* FeSeO₄F [P1̄]: r2SCAN+U ∂Eg/∂p 5.8 meV/GPa, calculated band gap volume deformation potential -0.28 eV, calculated change in the smallest direct energy gap per unit volumetric strain -0.28 eV, d(log moment)/d(log volume) 0.00, bulk modulus −V(∂P/∂V) 48.0 GPa